First-principles data

Calculations on TaGe (space group I4_1md, #109) with HISS yield a lowest optical phonon at the zone centre (negative if imaginary) of 88.27 cm⁻¹.